First-principles data

r2SCAN meta-GGA gives aluminum-site tin (Sn(Al)) (site 1 of 3) in monoclinic ordered Ga0.625Al0.375As0.875Sb0.125 (Pm) (substitution level 1/6) (remark: doubtful) a substitution energy of 1.88 eV.